First-principles data

rhombohedral Fe3 S2 Sn2 (R-3m, No. 166); r²SCAN; field gradient Vzz (Fe): 6.03 ×10²¹ V/m²; field gradient's asymmetry (Fe): 0.45; field gradient Vzz (S): 0.34 ×10²¹ V/m²; field gradient's asymmetry (S): 0.00; quadrupole coupling size (S): 0.568 MHz; highest NQR line (S): 0.284 MHz
HfZrTiNi3PdAs4 (Pm); r²SCAN; field gradient Vzz (Hf): -12.6 ×10²¹ V/m²; field gradient's asymmetry (Hf): 1; quadrupole coupling size (Hf): 1027 MHz; highest NQR line (Hf): 197 MHz; field gradient Vzz (Zr): -3.36 ×10²¹ V/m²; field gradient's asymmetry (Zr): 0.18
tetragonal In1 La2 Mg1 N1 (P4/mmm, No. 123); r²SCAN; field gradient Vzz (La): -21.0 ×10²¹ V/m²; field gradient's asymmetry (La): 0.35; quadrupole coupling size (La): 104 MHz; highest NQR line (La): 22.1 MHz; field gradient Vzz (Mg): -2.49 ×10²¹ V/m²; field gradient's asymmetry (Mg): 0.00
tetragonal B1 Ni1 Ru2 Sc1 (P4/mmm, No. 123); r²SCAN; field gradient Vzz (Sc): -1.22 ×10²¹ V/m²; field gradient's asymmetry (Sc): 0.00; quadrupole coupling size (Sc): 6.51 MHz; highest NQR line (Sc): 1.39 MHz; field gradient Vzz (Ni): 0.88 ×10²¹ V/m²; field gradient's asymmetry (Ni): 0.00
BaAg3F6 (Cmmm); r²SCAN; field gradient Vzz (Ba): 3.53 ×10²¹ V/m²; field gradient's asymmetry (Ba): 0.12; quadrupole coupling size (Ba): 20.1 MHz; highest NQR line (Ba): 10.1 MHz
orthorhombic Ag7 Mg1 Zn5 (Imm2, No. 44); r²SCAN; field gradient Vzz (Mg): 0.38 ×10²¹ V/m²; field gradient's asymmetry (Mg): 0.46; quadrupole coupling size (Mg): 1.82 MHz; highest NQR line (Mg): 0.527 MHz
tetragonal Ag1 Al1 Zr2 (I4/mmm, No. 139); r²SCAN; field gradient Vzz (Zr): 1.64 ×10²¹ V/m²; field gradient's asymmetry (Zr): 0.00; quadrupole coupling size (Zr): 6.97 MHz; highest NQR line (Zr): 2.09 MHz; field gradient Vzz (Ag): 1.97 ×10²¹ V/m²; field gradient's asymmetry (Ag): 0.00
tetragonal Co1 Ru3 Si4 Y2 (P-4m2, No. 115); r²SCAN; field gradient Vzz (Y): -7.48 ×10²¹ V/m²; field gradient's asymmetry (Y): 0.08; field gradient Vzz (Co): -3.14 ×10²¹ V/m²; field gradient's asymmetry (Co): 0.00; quadrupole coupling size (Co): 31.9 MHz; highest NQR line (Co): 6.84 MHz